DFT results

Ir<sub>3</sub>Y<sub>2</sub>Si (R-3m, no. 166) by r²SCAN+rVV10 -> unit cell volume (hexagonal axes, 18 atoms) 309.2 Å³, volume per atom 17.18 Å³
SbSI (C2/m) by r²SCAN+D4 -> unit cell volume 396.6 Å³, number of formula units Z 4
TiO(CO3) (P21/c) by r²SCAN+rVV10 -> unit cell volume (24 atoms) 257.3 Å³
InRuCa (Pnma, no. 62) by GGA-PBEsol -> unit cell volume (Z = 4) 256.0 Å³, volume per atom 21.33 Å³
MgHg2O3 (Pmm2) by GGA-PBEsol -> unit cell volume (12 atoms) 182.5 Å³
NaCl-type ytterbium monosulfide by SevenNet-0 (machine-learned potential) -> unit cell volume 182.0 Å³, number of atoms in the cell 8, volume per atom 22.75 Å³
B2 TiRu (Pm-3m, no. 221) by PET-OMat-S (machine-learned potential) -> unit cell volume (Z = 1) 29.24 Å³, volume per atom 14.62 Å³
sodium pentasulfide (C2/m, no. 12) by GGA-PBEsol -> unit cell volume 282.2 Å³, number of formula units Z 2, volume per atom 20.16 Å³
GaNi<sub>4</sub>Sc (Cmmm, no. 65) by r2SCAN meta-GGA -> unit cell volume (12 atoms) 156.0 Å³, volume per atom 13.00 Å³
Pd<sub>2</sub>CuS<sub>4</sub> (Fd-3m, no. 227) by r2SCAN meta-GGA -> unit cell volume (Z = 8) 982.8 Å³
AlBa (Pm-3m, no. 221) by SCAN -> unit cell volume (Z = 1) 71.61 Å³
Zn<sub>2</sub>CaSrTe<sub>2</sub>O<sub>10</sub> (C2, no. 5) by GGA-PBEsol -> unit cell volume 424.8 Å³, number of atoms in the cell 32, volume per atom 13.28 Å³
SnZn<sub>2</sub>Sc (P4/mmm, no. 123) by r2SCAN meta-GGA -> unit cell volume 72.96 Å³, number of formula units Z 1
IrKS<sub>2</sub> (P-3m1, no. 164) by GGA-PBEsol -> unit cell volume 79.68 Å³, number of formula units Z 1
HgAu<sub>2</sub>SiS<sub>3</sub>Se (Cm, no. 8) by r2SCAN meta-GGA -> unit cell volume 383.2 Å³, number of formula units Z 2
pyrite-type ruthenium(IV) oxide by r2SCAN meta-GGA -> unit cell volume 113.6 Å³, number of formula units Z 4
Ta2W2Re (I4mm) by r²SCAN+SOC -> unit cell volume (10 atoms) 163.9 Å³
nickel digermanide (Fm-3m, no. 225) by OFR2 -> unit cell volume (Z = 4) 181.7 Å³, volume per atom 15.14 Å³
TcRb<sub>2</sub>I<sub>2</sub>Cl<sub>4</sub> (I4/mmm, no. 139) by r²SCAN+rVV10 -> unit cell volume (Z = 2) 567.0 Å³
arsenic(III) oxide (C2, no. 5) by r²SCAN+D4 -> unit cell volume (10 atoms) 167.5 Å³
InAl<sub>2</sub>GaAsBi<sub>3</sub> (Pm, no. 6) by HSE06 hybrid DFT -> unit cell volume (8 atoms) 248.1 Å³
Ca<sub>2</sub>BN<sub>2</sub>Cl (Pnma, no. 62) by PET-OMat-S (machine-learned potential) -> unit cell volume 415.3 Å³, number of atoms in the cell 24
W<sub>4</sub>P<sub>3</sub>Te<sub>2</sub> (R3m, no. 160) by r²SCAN+D4 -> unit cell volume (hexagonal axes) 480.9 Å³, number of formula units Z 3
PtNiCu3 (P3m1) by EAM (force field) -> unit cell volume 65.19 Å³, number of formula units Z 1, volume per atom 13.04 Å³